{"compound": "TiIr₂", "space_group": "Cmmm, #65", "method": "r2SCAN", "unit cell volume [Å³]": 174.2, "number of formula units Z": 4}
{"compound": "NbCu₂Al", "space_group": "P4mm, #99", "method": "r2SCAN", "conventional cell volume (4 atoms) [Å³]": 55.62}
{"compound": "K₂Pt₃Se₄", "space_group": "Fmmm, #69", "method": "r2SCAN", "volume of the unit cell [Å³]": 952.6, "number of formula units Z": 4, "volume per atom [Å³]": 26.46}
{"compound": "Zr₃Re₃Si₂B", "space_group": "P-62m, #189", "method": "r2SCAN", "unit cell volume [Å³]": 137.1, "number of formula units Z": 1}
{"compound": "HfIr", "space_group": "Cmcm, #63", "method": "r2SCAN", "conventional cell volume [Å³]": 285.3, "number of formula units Z": 8}
{"compound": "Ti₄Se₃S", "space_group": "C2, #5", "method": "SCAN+rVV10", "unit cell volume [Å³]": 261.3, "number of atoms in the cell": 16, "volume per atom [Å³]": 16.33}
{"compound": "La10Sn4O3", "space_group": "I4/mmm", "method": "r2SCAN+rVV10", "unit cell volume (Z = 2) [Å³]": 921.4}
{"compound": "Sr₂HfGeO₆", "space_group": "I4/m, #87", "method": "r2SCAN", "unit-cell volume (20 atoms) [Å³]": 245.8, "volume per atom [Å³]": 12.29}
{"compound": "VFeSb", "space_group": "F-43m", "method": "r2SCAN+rVV10", "conventional cell volume [Å³]": 196.3, "number of formula units Z": 4}
{"compound": "HgZn₂Te₂Se", "space_group": "Cmc2₁, #36", "method": "r2SCAN+rVV10", "unit cell volume [Å³]": 677.0, "number of atoms in the cell": 24}
{"compound": "CuAgAl", "space_group": "Pmmm, #47", "method": "PBE", "conventional cell volume [Å³]": 55.38, "number of atoms in the cell": 3}
{"compound": "LiTlO", "space_group": "R-3m, #166", "method": "r2SCAN", "cell volume (hexagonal axes, Z = 6) [Å³]": 283.9}